Simulation summary

Within r2SCAN meta-GGA, a (001) slab of Mn2CoAl2B2 (Cmmm) (terminated by Al2B2 over Mn2Co) is found to have a work function of 4.6 eV.